Co3PdNi in R3m was studied in PET-OMat-S (machine-learned potential), where its cell volume per atom equals 12 Å^3/atom.

triclinic C6H12Se2 in P-1 was studied in PET-OMAD-S+D3(BJ) (machine-learned potential), where its cell volume per atom equals 10 Å^3/atom.

triclinic Au2RuF8 in P-1 was studied in r²SCAN+rVV10, where its cell volume per atom equals 14 Å^3/atom.

BaYF5 in P4/mmm (-0.75% biaxial strain in the (001) plane) was studied in BLYP, where its cell volume per atom equals 15 Å^3/atom.

SrCaZnN2 in I4mm was studied in SevenNet-0 (machine-learned potential), where its cell volume per atom equals 18 Å^3/atom.

Within DFT (r2SCAN), langbeinite-type Tl2Mg2Mo3O12 is found to have a cell volume per atom of 16 Å^3/atom.

Within DFT (r2SCAN), orthorhombic Ga3P2As in Pmn21 is found to have a cell volume per atom of 21 Å^3/atom.

Within SevenNet-l3i5 (machine-learned potential), Mn2NiPd in P4/mmm (remark: doubtful: it relaxed to a cell whose proportions differ from the given one's by over 8%) is found to have a cell volume per atom of 14 Å^3/atom.

trigonal Ca2PdAu3Cd2 in P3m1 was studied in hybrid DFT (HSE06), where its cell volume per atom equals 22 Å^3/atom.

Within DFT (r2SCAN), monoclinic Ba8In2Ga in C2/m is found to have a cell volume per atom of 46 Å^3/atom.

tetragonal Sr4Bi2O in I4mm was studied in DFT (PBEsol), where its cell volume per atom equals 31 Å^3/atom.

Within r²SCAN+rVV10, rhombohedral Ge2S3 in R-3 (uniaxial strain ∥ [0001]: +2%) is found to have a cell volume per atom of 22 Å^3/atom.